Task: estimate the PBEsol+D3 result for Cd3S2Se [I-4m2, tetragonal].
Answer: average volume per atom 25 Å^3/atom